At the r2SCAN level, Sb-121 Mossbauer data on CoPSb [Pbca] shows an isomer shift (IS) at the Sb site relative to InSb of -0.60 mm/s, a quadrupolar coupling constant at the Sb nucleus of -4.30 mm/s, a zz component of the Sb electric-field-gradient tensor in its principal axis system of 9.81 ×10²¹ V/m² and a (Vxx − Vyy)/Vzz at the Sb site of 0.50. According to HSE06, Mg_In in CuGeInSe4 [I-4] has a (-/0) level relative to the valence band maximum of 0.07 eV and a (-/0) level's depth below the conduction band minimum of 1.67 eV. At the r2SCAN level, the IrSi/Ge(110) metal-semiconductor junction shows an interfacial energy σ of 1.05 J m-2. At the r2SCAN level, CuEuS3Tm [Cmcm] shows an electron effective mass along a of 0.47 m_e, an effective mass of electrons along the crystallographic c axis of 1.2 m_e and an electron effective mass along the b axis of 1.4 m_e. At the r2SCAN level, In_Al (next to 3 Ag, 6 Al and 3 Cu) in Ag2Al4Cu [R3m] (1 in 16) shows a lattice parameter a of 2.912 Å, a lattice parameter c of 45.28 Å, an average distance from the impurity site to the 12 nearest atoms of 2.861 Å and a change in average atomic volume of 1.959 %. At the a model fitted to full electron-phonon transport (PBEsol, on bands fitted to HSE06's, with spin-orbit coupling) level, wurtsalt N2ZnZr shows a p-type PF_max (averaged over directions, model fitted to full electron-phonon matrix elements) of 13 μW/(cm K²). At the HSE06 level, CeLaLi2Se4 [P2/m] shows a computed band gap of 2.36 eV. According to r2SCAN, the 151Eu Mössbauer spectrum of Eu2TiSbO7 [Ima2] has an average isomer shift relative to EuF3 of -6.0 mm/s. According to r²SCAN+rVV10, Se6Ti2Zr [C2/m] has a zz component of the Zr electric-field-gradient tensor in its principal axis system of -3.29 ×10²¹ V/m², a (Vxx − Vyy)/Vzz at the Zr site of 0.35, a Zr quadrupolar coupling magnitude of 14.0 MHz, a highest ν_NQR(Zr) of 4.11 MHz, a zz component of the Ti electric-field-gradient tensor in its principal axis system of -1.95 ×10²¹ V/m² and a (Vxx − Vyy)/Vzz at the Ti site of 0.11. According to HSEsol, a slab cut parallel to the (110) plane of Mo4Nb4W3 (about 9 Å thick (on the ordered crystal's own axes), with Ta for the outermost W) has a computed band gap of 0.00 eV. At the r²SCAN+rVV10 level, BeHgTe2 [Pna2_1] shows an energy above hull (E_hull) of 14 meV atom⁻¹, a crystal binding energy relative to isolated atoms of 2.71 eV atom⁻¹, a mass per unit volume of 6.97 g/cm3 and a spin-orbit-corrected formation energy per atom of -0.300 eV atom⁻¹. At the r2SCAN level, Li7NbO6 [R3] shows an RMS displacement per Cartesian direction of Li atoms at 0 K of 8.0 pm, an RMS displacement per Cartesian direction of Li atoms at 300 K of 10.5 pm, an RMS displacement per Cartesian direction of O atoms at 0 K of 5.6 pm, an RMS displacement per Cartesian direction of O atoms at 300 K of 7.9 pm, an RMS displacement per Cartesian direction of Nb atoms at 0 K of 3.3 pm and an RMS displacement per Cartesian direction of Nb atoms at 300 K of 6.2 pm. At the r²SCAN with HSE06 band edges level, Mg_Li in alpha-spodumene (AlLiO6Si2) (in the growth that favours it most) shows a defect formation energy at the valence band maximum (q = +1) of -4.14 eV and a defect formation energy at the valence band maximum (q = -1) of 9.04 eV. At the r²SCAN+U level, the (10-14) surface of TiVO3 [R-3] shows a surface energy σ of 1.38 J m-2. According to r2SCAN, Hf2RuSi2 [C2/m] has a ⟨q_Bader⟩(Hf) of 1.51 e, a ⟨q_Bader⟩(Ru) of -1.44 e and a ⟨q_Bader⟩(Si) of -0.79 e. At the r2SCAN level, Al3Pt4SiSr2 [P-4m2] shows a second-order elastic constant C11 of 163 GPa, a second-order elastic constant C12 of 64.6 GPa, a second-order elastic constant C13 of 96.1 GPa, a second-order elastic constant C33 of 150 GPa, a second-order elastic constant C44 of 41.2 GPa and a second-order elastic constant C66 of -0.1 GPa. At the r2SCAN level, Au15In2Sr2 [R-3m] shows a number of electrons in occupied 5d states per Au atom of 9.8, an occupied Au 5d band center relative to the Fermi level of -4.50 eV, a number of electrons in occupied 5s states per In atom of 1.5, an occupied In 5s band center relative to the Fermi level of -5.29 eV, a number of electrons in occupied 5p states per In atom of 2.3 and an occupied In 5p band center relative to the Fermi level of -3.77 eV. According to PBEsol, Ba2MgS3 [P-3m1] has a B0 of 53 GPa. According to r²SCAN-L, ordered LaP0.5As0.5 [P4/mmm] has a V/N of 28.6 Å^3/atom. According to r2SCAN, Fe4CoAlSi4 [P4mm] (remark: the magnetic order is undecided) has a maximum atomic magnetic moment μ_max of 0.64 μ_B, a Js of 0.05 T, an unsigned degree of spin polarisation at EF of 40 % and an energy gain of the FM state over the most stable alternative spin configuration of 0.0 meV per magnetic atom. At the r²SCAN with HSE06 band edges level, Ge_i in GeO5Pb3 [P2_1] (remark: further charges may be stable) shows a (2+/4+) level relative to the valence band maximum of 1.49 eV, a (2+/4+) level's depth below the conduction band minimum of 1.82 eV, a (0/2+) level relative to the valence band maximum of 2.38 eV and a (0/2+) level's depth below the conduction band minimum of 0.93 eV. According to r2SCAN, Mg7Ag2Ga [P3m1] has a V/N of 21.4 Å^3/atom. According to r2SCAN, a MgSSeZn(11-20) slab [P3m1] has a surface energy σ of 0.51 J m-2. According to r2SCAN, O4Rh2Tl [Pmmn] has a V/N of 14.9 Å^3/atom. At the r2SCAN level, Zr6Co7Al16 [Fm-3m] shows a rigidity modulus of 100 GPa, a Young modulus of 242 GPa, a Poisson's ratio ν of 0.21, a mass per unit volume of 5.34 g/cm3, a bulk modulus of elasticity of 138 GPa and a universal elastic anisotropy (AU) of 0.08. According to r2SCAN, Cl migration by the vacancy mechanism in CdTe [F-43m] (zinc-blende, on Te's site, paired with a vacancy of Te, charge +1) (remark: The lowest form's or the saddle's largest moves, in the smaller cell and then in HSE06, add up to over 0.8 Å, so HSE06's value is less sure) has an energy barrier for three-dimensional migration of 1.57 eV. According to HLE16, CdSc2S4 [R-3m] has an electron effective mass of 1.14 m_e. According to r2SCAN, the GdSi2/ZnO(000-1) metal-semiconductor junction has an interfacial energy σ of -4.01 J m-2. At the r2SCAN level, AuRh2Zr2 [P4/mbm] shows a formation energy of -0.77 eV atom⁻¹. According to r2SCAN, zinc-blende ZnS [F-43m] has a lattice thermal conductivity along the a axis at 300 K from the Boltzmann transport equation with r2SCAN of 36.04 W/(m·K), a BTE-calculated b-direction phonon thermal conductivity κph at 300 K in r2SCAN of 36.04 W/(m·K), a c-axis phonon thermal conductivity κph at T = 300 K (Boltzmann transport equation, r²SCAN meta-GGA) of 36.04 W/(m·K), a phonon MFP at 50% of cumulative κL at 300 K from the Boltzmann transport equation with r2SCAN of 291.9 nm, a lattice contribution to the thermal conductivity at 300 K (directional average, single isotope per element, r2SCAN + BTE) of 40.55 W/(m·K) and a Γ_4ph/Γ_total of heat-carrying phonons at 300 K (r2SCAN, BTE) of 18.7 %. When it is measured, the thermal conductivity is 27 W/(m K) (cubic, single crystal, undoped) and the thermal conductivity is 26 W/(m K) (zincblende, 300 K). At the r²SCANh level, CsRbPdSe2 [C2/m] (C2/m order with 36% unlike pairs) (remark: doubtful: it includes the strain energy of another functional's geometry) shows a relative energy vs. the C2/m ordering with 71% heteroatomic pairs of -4.963 meV atom⁻¹. According to r2SCAN, AgAsO8S2 [R-3] has a zz component of the Ag electric-field-gradient tensor in its principal axis system of 2.53 ×10²¹ V/m², a (Vxx − Vyy)/Vzz at the Ag site of 0.00, a zz component of the As electric-field-gradient tensor in its principal axis system of 0.46 ×10²¹ V/m², a (Vxx − Vyy)/Vzz at the As site of 0.00, an As quadrupolar coupling magnitude of 3.44 MHz and a highest ν_NQR(As) of 1.72 MHz.